Calculated properties

tetragonal Fe₂CrCSn in P4/mmm, tetragonal | PBEsol+DMFT | γ_el: 101.95 mJ/(mol K²)
orthorhombic Hf₂Nb₂CN in Cmmm, orthorhombic, in the Hf₂Zr₂CN lattice | PBEsol+DMFT | γ_el: 9.132 mJ/(mol K²)
monoclinic Fe₃Co₃Pt₂ in P2₁/m, monoclinic, SL with (m, n) = (2, 2) | PBEsol+DMFT | γ_el: 129.92 mJ/(mol K²)
rhombohedral V₃Re₃Sb₂ in R32, rhombohedral | PBEsol+DMFT | γ_el: 15.872 mJ/(mol K²)
tetragonal NbAuAl₂ in P4/mmm, tetragonal, ε_biax = +1% in the (100) plane | PBEsol+DMFT | γ_el: 3.664 mJ/(mol K²)
tetragonal Lu₂FeIn in P4/mmm, tetragonal, in the Sc₂FeIn lattice | PBEsol+DMFT | γ_el: 5.176 mJ/(mol K²)
PtNi7 in Cmmm, +2.4% biaxial strain in the (001) plane | PBEsol+DMFT | γ_el: 131.28 mJ/(mol K²)
hexagonal WCo₅ in P-62m, hexagonal | PBEsol+DMFT | γ_el: 39.012 mJ/(mol K²)
Ni6Pd2Sn3Sb in Pmm2 | PBEsol+DMFT | γ_el: 20.58 mJ/(mol K²)
Ni12In2AlGa in I4/mmm | PBEsol+DMFT | γ_el: 92.56 mJ/(mol K²)
tetragonal VS₂ in P4₂/mnm, tetragonal | PBEsol+DMFT | γ_el: 9.339 mJ/(mol K²)
trigonal Ti₂Co₃Ga in P-3m1, trigonal, (10-10) slab, 3.5 Å thick film | PBEsol+DMFT | γ_el: 28.062 mJ/(mol K²)
monoclinic Co₂NiCu in P2₁/m, monoclinic, +1.5% uniaxial strain parallel to [100] | PBEsol+DMFT | γ_el: 76.56 mJ/(mol K²)
monoclinic GdRuO₄ in P2₁/c, monoclinic, (001) slab, 3.6 Å thick film | PBEsol+DMFT (remark: not the ground state) | γ_el: 80.58 mJ/(mol K²)
tetragonal YCu₂O₄ in I4₁/a, tetragonal, biaxially strained by +3% in the (001) plane, cell otherwise fixed | PBEsol+DMFT | γ_el: 16.849 mJ/(mol K²)
L12 Co₃Pd, (111) slab, 4.1 Å thick film | PBEsol+DMFT | γ_el: 149.04 mJ/(mol K²)
TiCoB3 in Cmcm | PBEsol+DMFT | γ_el: 2.525 mJ/(mol K²)
orthorhombic Ca₂Fe₂Cu in Immm, orthorhombic | PBEsol+DMFT (remark: not the ground state) | γ_el: 155.65 mJ/(mol K²)
WRh2 in Cmcm | PBEsol+DMFT | γ_el: 4.575 mJ/(mol K²)
BaSrRh2O6 in P3m1, +3.6% biaxial strain in the (0001) plane, other dimensions held | PBEsol+DMFT | γ_el: 23.10 mJ/(mol K²)
hexagonal HfNbCSn in P-6m2, hexagonal | PBEsol+DMFT | γ_el: 6.452 mJ/(mol K²)
hexagonal HfPtNiGa in P-6m2, hexagonal | PBEsol+DMFT | γ_el: 5.620 mJ/(mol K²)
tetragonal Hf₄Fe in I4/m, tetragonal | PBEsol+DMFT | γ_el: 19.565 mJ/(mol K²)
monoclinic ZrNbI₆ in C2/m, monoclinic | PBEsol+DMFT | γ_el: 65.800 mJ/(mol K²)
MgZrNi2 in P4/mmm | PBEsol+DMFT | γ_el: 7.340 mJ/(mol K²)
CaNiAu in Imma | PBEsol+DMFT | γ_el: 3.441 mJ/(mol K²)
orthorhombic Nb₂WSi₆ in C222, orthorhombic, in the V₂WSi₆ lattice | PBEsol+DMFT | γ_el: 7.299 mJ/(mol K²)
orthorhombic HfCoZn in Cmcm, orthorhombic, -0.75% uniaxial strain parallel to [100] | PBEsol+DMFT | γ_el: 4.185 mJ/(mol K²)
monoclinic ZrMoS₄ in Pm, monoclinic | PBEsol+DMFT | γ_el: 12.366 mJ/(mol K²)
tetragonal LiNi₂P₂ in I4/mmm, tetragonal, ε_biax = +1.5% in the (001) plane | PBEsol+DMFT | γ_el: 7.355 mJ/(mol K²)
tetragonal WNi₂Al₃ in P4/mmm, tetragonal | PBEsol+DMFT | γ_el: 4.644 mJ/(mol K²)
tetragonal Mg₃TiCo₄ in P4/mmm, tetragonal | PBEsol+DMFT | γ_el: 17.496 mJ/(mol K²)